First-principles data

DFT-LDA run on Cr4AlPbC2 [P-6m2] (remark: another spin order may be lower) finished: magnetic moment per formula unit = 2.39 μB
r2SCAN+U run on tetragonal Al2WO6 [P4_2/mnm] finished: magnetic moment per formula unit = 0.00 μB
TM run on rhombohedral NiAg2Mn2O6 [R3] (remark: another spin order may be lower) finished: magnetic moment per formula unit = 2.00 μB
r2SCAN+rVV10 run on monoclinic AgCuSiTe3 [Cc] finished: magnetic moment per formula unit = 0.00 μB
r2SCAN+rVV10 run on trigonal HfZrBCl2 [P3m1] finished: magnetic moment per formula unit = 0.00 μB
r2SCAN meta-GGA run on α-Ta3Ge finished: magnetic moment per formula unit = 0.00 μB
r2SCAN+rVV10 run on antifluorite sodium telluride finished: magnetic moment per formula unit = 0.00 μB
r2SCAN+rVV10 run on orthorhombic AlSi8As [Pmn2_1] finished: magnetic moment per formula unit = 0.00 μB